Simulation summary

r2SCAN run on YScO3 (space group P63cm), at 600 K finished: 50% thermal conductivity accumulation frequency = 68 cm-1, 90% thermal conductivity accumulation frequency = 201 cm-1
r2SCAN run on lithium indium diphosphate (space group P2₁), 600 K finished: 50% thermal conductivity accumulation frequency = 49 cm-1, 90% thermal conductivity accumulation frequency = 184 cm-1
r2SCAN+rVV10 run on BaMg₂P₂ (space group P3̄m1), 600 K finished: 50% thermal conductivity accumulation frequency = 57 cm-1, 90% thermal conductivity accumulation frequency = 200 cm-1
r2SCAN+U+rVV10 run on tungsten(III) chloride (space group P1), 300 K finished: 50% thermal conductivity accumulation frequency = 24 cm-1, 90% thermal conductivity accumulation frequency = 35 cm-1
r2SCAN+rVV10 run on ZrSe2S (space group P21/m), at 600 K finished: 50% thermal conductivity accumulation frequency = 44 cm-1, 90% thermal conductivity accumulation frequency = 113 cm-1
r2SCAN+rVV10 run on EuMg₂Sb₂ (space group P3̄m1), 600 K finished: 50% thermal conductivity accumulation frequency = 52 cm-1, 90% thermal conductivity accumulation frequency = 92 cm-1
r2SCAN run on RbNdW₂O₈ (space group C2/c), 300 K finished: 50% thermal conductivity accumulation frequency = 50 cm-1, 90% thermal conductivity accumulation frequency = 283 cm-1
r2SCAN+rVV10 run on LaOI (space group P4/nmm), at 600 K finished: 50% thermal conductivity accumulation frequency = 54 cm-1, 90% thermal conductivity accumulation frequency = 324 cm-1
r2SCAN run on AgZn₂GaS₄ (space group I4̄2m), 600 K finished: 50% thermal conductivity accumulation frequency = 33 cm-1, 90% thermal conductivity accumulation frequency = 121 cm-1
r2SCAN run on CsAlF₄·2H₂O (space group C2/c), 300 K finished: 50% thermal conductivity accumulation frequency = 45 cm-1, 90% thermal conductivity accumulation frequency = 349 cm-1
r2SCAN+rVV10 run on BaCa₂Te₃ (space group P3̄m1), 300 K finished: 50% thermal conductivity accumulation frequency = 49 cm-1, 90% thermal conductivity accumulation frequency = 90 cm-1
r2SCAN+rVV10 run on Sr₆Te₃Se₂S (space group C2/m), 600 K finished: 50% thermal conductivity accumulation frequency = 47 cm-1, 90% thermal conductivity accumulation frequency = 103 cm-1
r2SCAN+rVV10 run on CuZn₂GaTe₄ (space group I4̄2m), 600 K finished: 50% thermal conductivity accumulation frequency = 33 cm-1, 90% thermal conductivity accumulation frequency = 75 cm-1
r2SCAN run on lanthanum vanadate (space group P4/nbm), 600 K finished: 50% thermal conductivity accumulation frequency = 80 cm-1, 90% thermal conductivity accumulation frequency = 401 cm-1
r2SCAN+U run on BaFeSi4O10 (space group P21212), at 300 K finished: 90% thermal conductivity accumulation frequency = 553 cm-1
r2SCAN run on YSc₂AlS₆ (space group R3), 300 K finished: 50% thermal conductivity accumulation frequency = 53 cm-1, 90% thermal conductivity accumulation frequency = 149 cm-1